Computed values

Task: estimate the r2SCAN result for η-Ti₃Zn₃O.
Answer: SC transition temperature (mu star = 0.10) 5.1 K and SC transition temperature (mu star = 0.16) 2.0 K

Q: What does PET-MAD-S 1.6 (machine-learned potential) give for SnPtSe₄ (Imma)?
A: The GH is 23.50 GPa, the polycrystalline Young's modulus (Hill) is 58.94 GPa, the isotropic Poisson ratio (VRH) is 0.254, the polycrystalline longitudinal elastic wave velocity vl is 3.247 km/s, the transverse acoustic velocity vT in polycrystalline form is 1.864 km/s and the Debye temperature derived from elastic moduli is 208.7 K.

Q: What does HSE06+BSE give for CsLiSeO₄ (F4̄3m)?
A: The lowest direct exciton binding energy is 2.536 eV, the spectral position of the lowest-energy bright exciton is 5.217 eV and the refractive index at λ = 589 nm from the Bethe–Salpeter equation is 1.628.

Task: estimate the r2SCAN+rVV10 with HSE06 band edges result for tetragonal Ga₂AsP(001) [zincblende (100)] deposited on cubic AlP(100), lattice match 2 (remark: not checked against measurements).
Answer: Ev(film) - Ev(substrate) 1.02 eV and Ec(film) - Ec(substrate) 0.51 eV

Q: What does r2SCAN give for La2Ag3 (Fdd2)?
A: The imaginary part of the dielectric constant due to interband transitions at 0.5 eV is 103, the imaginary part of the dielectric constant due to interband transitions at 0.75 eV is 56, the imaginary part of the dielectric constant due to interband transitions at 1 eV is 43, the imaginary part of the dielectric constant due to interband transitions at 1.25 eV is 36, the imaginary part of the dielectric constant due to interband transitions at 1.5 eV is 25 and the imaginary part of the dielectric constant due to interband transitions at 2 eV is 14.

Q: What does r2SCAN+U give for AlVO₃ (P1̄)?
A: The mean atomic volume is 9 Å³ per atom.

Q: What does PET-OMAD-S (machine-learned potential) give for Al₂AsSb (P4̄m2)?
A: The compression modulus is 58 GPa.

Q: What does r2SCAN+rVV10 give for Li₄TbHo₃Te₈ (R3̄m)?
A: The effective mass of electrons in the (001) plane is 0.37 m0 and the electron effective mass me* along the c direction is 0.50 m0.

Task: estimate the r2SCAN result for V_{Al}-Zn_{Al} in AlN (remark: Zn_Al–v_Al can rearrange into a lower defect; v_Al can rearrange into a lower defect).
Answer: binding energy of the complex (Zn_{Al}⁻ + V_{Al}⁰ ⇌ (Zn_{Al}–V_{Al})⁻, energy cost of separating the pair) 0.02 eV, binding energy of the complex (Zn_{Al}⁻ + V_{Al}⁻ ⇌ (Zn_{Al}–V_{Al})²⁻, energy cost of separating the pair) -0.30 eV and binding energy of the complex (Zn_{Al}⁻ + V_{Al}²⁻ ⇌ (Zn_{Al}–V_{Al})³⁻, energy cost of separating the pair) -0.82 eV

Q: What does r2SCAN with spin–orbit coupling give for p-type conduction in Li₈N₂Se (I4₁md) (remark: The holes are so heavy that they may hop rather than move in bands, which the calculation assumes)?
A: The Seebeck coefficient S at T = 600 K and doping concentration 1e+18 cm⁻³ is 853 uV/K, the Seebeck coefficient S at T = 600 K and doping concentration 1e+19 cm⁻³ is 654 uV/K, the Seebeck coefficient S at T = 600 K and doping concentration 1e+20 cm⁻³ is 456 uV/K and the Seebeck coefficient S at T = 600 K and doping concentration 1e+21 cm⁻³ is 256 uV/K.

Task: estimate the LDA result for CsAgAsCl₆ (C2) (uniaxial [001] strain of +1%) (remark: doubtful: the average over energy may be far from the value at the Fermi level itself, and can even change the other way).
Answer: electronic DOS in a window of about ±0.2 eV centered on the Fermi energy 0.578 states/eV per atom

Task: estimate the r2SCAN result for LiDyS2 (R-3m).
Answer: compression modulus 52 GPa

Q: What does r2SCAN give for the Ag₃SbF₁₂(110) surface (P1̄) (terminated by F over F and 2 F, from the bulk band edges)?
A: The valence band maximum below the vacuum level is 8.3 eV.

Q: What does PBEsol give for CdSn2HgSe4 (P2/m) (on the lattice of MgSn2HgSe4)?
A: The calculated E_gap is 0.0 eV.

Task: estimate the r2SCAN result for YAg3Sc2Se6 (C2/m).
Answer: EFG tensor eigenvalue Vzz for Y 2.11 ×10²¹ V/m², asymmetry parameter η of the Y EFG tensor 0.22, EFG tensor eigenvalue Vzz for Sc 0.24 ×10²¹ V/m², asymmetry parameter η of the Sc EFG tensor 0.59, Sc quadrupolar coupling magnitude 1.28 MHz and highest-frequency Sc NQR line 0.265 MHz

Task: estimate the r2SCAN+rVV10 result for Cu₂HgSnTe₄ (I4̄2m).
Answer: Re εr at 633 nm wavelength 9.1 and imaginary part of the dielectric function at 633 nm 8.2